DFT results

When Pd₈Si (I4/mmm) is calculated with r2SCAN+rVV10, the contribution of {001} to the surface area of the equilibrium crystal shape (ECS) is 2 %.

We ran r2SCAN on Sc₂PtZn₂ (Cmmm) and found that its density of states at the Fermi level is 0.51 per eV per atom.

We ran r2SCAN on In₃SbSe₂ (Immm) (under an applied pressure of 0.5 GPa) and found that its lowest optical-branch frequency at the BZ center (negative for an imaginary mode) is 37.50 cm⁻¹.

We ran r2SCAN on Ca₁₀Al₆Ge₉ (R-3m) and found that its theoretical E_gap is 0.16 eV.

When scandium carbodiimide(11-20) surface (R-3c) (CN₄-terminated, with 2 C beneath, from the bulk band edges) is calculated with r2SCAN, the surface electron affinity (EA) is 3.56 eV.

We ran r2SCAN on PbGe2O6 (P-31m) and found that its energy above the hull (EAH) is 5 meV per atom, its cohesive energy is 4.61 eV per atom, its D_calc is 7.67 g/cm^3 and its formation energy per atom including spin-orbit coupling is -1.508 eV per atom.

When Ca₃Pd₂Sb₃ (Cmcm) is calculated with r2SCAN, the per-atom electron population of the occupied Pd(4d) states is 9.5, the centre of gravity of the occupied Pd 4d states with respect to the Fermi energy is -3.16 eV, the per-atom electron population of the occupied Sb(5s) states is 1.7, the centre of gravity of the occupied Sb 5s states with respect to the Fermi energy is -9.70 eV, the per-atom electron population of the occupied Sb(5p) states is 4.2 and the centre of gravity of the occupied Sb 5p states with respect to the Fermi energy is -2.93 eV.

When Hf₆ZnAl₂ (P-62m) is calculated with r2SCAN, the per-atom electron population of the occupied Hf(5d) states is 3.1, the centre of gravity of the occupied Hf 5d states with respect to the Fermi energy is -1.55 eV, the per-atom electron population of the occupied Zn(3d) states is 9.9, the centre of gravity of the occupied Zn 3d states with respect to the Fermi energy is -7.47 eV, the per-atom electron population of the occupied Al(3p) states is 2.4 and the centre of gravity of the occupied Al 3p states with respect to the Fermi energy is -2.35 eV.

We ran r2SCAN+rVV10 with HSE06 band edges on a tetragonal Ba₂Nb₅O₉(001) contact to InSe(0001) [P-6m2] (remark: this method failed a lab check: a barrier's change between two metals on one substrate) and found that its Schottky barrier Φ_n is -0.19 eV and its Schottky barrier Φ_p is 1.29 eV.

We ran HSE06+D3 on SiH4 (I-43m) (at 1 GPa) and found that its theoretical E_gap is 7.80 eV.

When AgTe₇ (C2) is calculated with r2SCAN+rVV10, the magnetic moment per atom is 0.00 μB per atom.

When dichromium carbide (Fddd) is calculated with PBEsol, the average volume per atom is 8.7 A^3/atom.